Simulation summary

GeNbTe<sub>6</sub> in #12 by DFT-r2SCAN => unit cell volume (Z = 4) 990.7 Å³, volume per atom 30.96 Å³